First-principles data

Experimentally, TaS2 (1T, P-3m1) has a Sommerfeld coefficient of 1.401 mJ/(mol K²) (quenched; linear fit, low-temperature points deviate upward, low-temperature heat capacity). Experimentally, TaS2 (phase not stated) has a cohesive energy of 5.87 eV per atom and a formation enthalpy of -354 kJ/mol (298.15 K). Experimentally, TaS2 (trigonal) has a density of 7.16 g/cm³ (powder, x-ray diffraction).
Task: estimate the r2SCAN+rVV10 result for TaS2 [Fmm2].
Answer: energy above hull 6 meV/atom, cohesive energy 6.03 eV/atom, states at Fermi level 0.57 per eV per atom, unenhanced Sommerfeld coefficient 4.05 mJ/(mol K²), density 6.82 g/cm³ and formation energy with spin-orbit coupling -1.200 eV/atom

Task: estimate the DFT-r2SCAN result for Sr3Mg2Au3In [No. 38].
Answer: energy above hull 21 meV/atom, cohesive energy 3.05 eV/atom, states at Fermi level 0.56 per eV per atom, unenhanced Sommerfeld coefficient 11.97 mJ/(mol K²), density 7.11 g/cm³ and formation energy with spin-orbit coupling -0.669 eV/atom